At the rSCAN level, Nb$_3$Ga$_2$ (P4/mbm) shows a cell volume of 167.0 Å³ and a number of formula units Z of 2. According to PET-OMat-S (machine-learned potential), Sn$_6$STe$_5$ (P-3m1) has a cell volume of 376.5 Å³ and a number of atoms in the cell of 12.